First-principles data

Calculations on WScCl6 (Fm-3m) with r2SCAN+rVV10 yield a magnetization of 0.00 T.
With r2SCAN+U, we obtain for MoLiO2 (R-3m) a magnetization of 0.00 T and a lowest energy among non-FM spin configurations, referenced to FM of -229 meV per magnetic atom.
Calculations on AlY (Cmcm) with DFT (PBE) yield a magnetization of 0.05 T, a magnitude of the spin polarization at the Fermi level of 17 % and a lowest energy among non-FM spin configurations, referenced to FM of 1 meV per magnetic atom.
With r2SCAN+U, we obtain for Co2CsO4 (I-4) a magnetization of 0.09 T and a lowest energy among non-FM spin configurations, referenced to FM of -474 meV per magnetic atom.
Calculations on AgNaCs2Cl6 (Fm-3m) with r2SCAN meta-GGA yield a magnetization of 0.00 T.
With r2SCAN meta-GGA, we obtain for Al6Fe6Sc (Immm) a magnetization of 0.76 T and a magnitude of the spin polarization at the Fermi level of 1 %.
Calculations on Ba2CrVO6 (Fm-3m) with r2SCAN meta-GGA yield a magnetization of 0.00 T.
Calculations on Cs3NiO6 (P-1) with r2SCAN+U (remark: the magnetic order is undecided) yield a magnetization of 0.15 T and a lowest energy among non-FM spin configurations, referenced to FM of 1 meV per magnetic atom.
Calculations on TcUK2O6 (Fm-3m) with r2SCAN meta-GGA yield a magnetization of 0.00 T and a lowest energy among non-FM spin configurations, referenced to FM of -47.4 meV per magnetic atom.
With r2SCAN+rVV10, we obtain for VCl3 (R-3) a magnetization of 0.25 T and a lowest energy among non-FM spin configurations, referenced to FM of 3 meV per magnetic atom.
Calculations on OsFeSr2O6 (I4/m) with r2SCAN+U yield a magnetization of 0.00 T.
With r2SCAN meta-GGA, we obtain for VNiO3 (Cmcm) a magnetization of 0.00 T and a lowest energy among non-FM spin configurations, referenced to FM of -22 meV per magnetic atom.
Calculations on MnLaSbO (P4/nmm) with r2SCAN meta-GGA yield a magnetization of 0.00 T.
With r2SCAN meta-GGA, we obtain for Fe2CuO4 (Cm) a magnetization of 0.80 T, a magnitude of the spin polarization at the Fermi level of 95 % and a lowest energy among non-FM spin configurations, referenced to FM of -150 meV per magnetic atom. Experiment gives Fe2CuO4 (inverse spinel) a saturation magnetisation of 0.17 T.
With r2SCAN+U, we obtain for Fe2O3 (P63/mmc) a magnetization of 0.00 T and a lowest energy among non-FM spin configurations, referenced to FM of -203 meV per magnetic atom. When Fe2O3 (γ, cubic spinel structure, Fd-3m) is measured, the saturation magnetisation is 0.503 T (powder).
Calculations on Mn2Ba2O5 (I4/mmm) with r2SCAN+U yield a magnetization of 0.00 T and a lowest energy among non-FM spin configurations, referenced to FM of -11 meV per magnetic atom.
With r2SCAN meta-GGA, we obtain for Na2WTcO6 (P21/c) a magnetization of 0.00 T and a lowest energy among non-FM spin configurations, referenced to FM of -164.6 meV per magnetic atom.
Calculations on LiCu5BeBF16 (P1) with r2SCAN+rVV10 (remark: the magnetic order is undecided) yield a magnetization of 0.05 T and a lowest energy among non-FM spin configurations, referenced to FM of -9 meV per magnetic atom.
Calculations on FeF4 (Cmce) with r2SCAN+U yield a magnetization of 0.00 T and a lowest energy among non-FM spin configurations, referenced to FM of -17 meV per magnetic atom.
With r2SCAN+U, we obtain for TiCrF5 (C2/c) a magnetization of 0.00 T and a lowest energy among non-FM spin configurations, referenced to FM of -3 meV per magnetic atom. In experiments on it, the saturation moment per atom is 0.254 μB (spontaneous, extrapolated to 0 K).
With r2SCAN+U, we obtain for Ra2CrTaO6 (Fm-3m) a magnetization of 0.00 T.
Calculations on V2CrO7 (C2) with r2SCAN+U yield a magnetization of 0.18 T and a lowest energy among non-FM spin configurations, referenced to FM of 6 meV per magnetic atom.
Calculations on picotpaulite (Fe2TlS3) with r2SCAN meta-GGA yield a magnetization of 0.00 T.
Calculations on vuorelainenite (V2MnO4) with r2SCAN meta-GGA (remark: the magnetic order is undecided) yield a magnetization of 0.46 T. In experiments on it, the saturation moment per atom is 0.293 μB (spinel, 4 K).
Calculations on Sr2CrNbO6 (Fm-3m) with r2SCAN+U yield a magnetization of 0.00 T.
With r2SCAN meta-GGA, we obtain for FeBa3N3 (P63/m) a magnetization of 0.00 T and a magnitude of the spin polarization at the Fermi level of 0.0 %.
Calculations on CaMoO3 (Pnma) with r2SCAN+U yield a magnetization of 0.00 T.
With r2SCAN meta-GGA, we obtain for AlFe (P4/mmm) a magnetization of 0.00 T, a magnitude of the spin polarization at the Fermi level of 0.0 % and a lowest energy among non-FM spin configurations, referenced to FM of -179.3 meV per magnetic atom.
With r2SCAN meta-GGA, we obtain for CrRb3S4 (Ccc2) a magnetization of 0.00 T and a lowest energy among non-FM spin configurations, referenced to FM of -0.4 meV per magnetic atom.